Simulation summary

We ran r²SCAN with independent particles and HSE06's gap, where absorption reaches 1 per μm on K3As4OBr2Cl4F7 (P1) (gap: HSE06, wavelength: 589, thickness: 500) and found that its absorption onset (α = 1 μm⁻¹) is 4.95 eV. When Cu2NiSiO5 (C2/m) is calculated with r²SCAN+U with independent particles and r²SCAN+U's gap, where absorption reaches 1 per μm (remark: by direct transitions alone, 0.21 eV above the indirect gap), the absorption onset (α = 1 μm⁻¹) is 2.17 eV. When trigonal RhAgRb2Br6 (P-3m1) is calculated with r²SCAN+rVV10 with independent particles and HSE06's gap, where absorption reaches 1 per μm (remark: by direct transitions alone, 0.19 eV above the indirect gap), the absorption onset (α = 1 μm⁻¹) is 2.38 eV.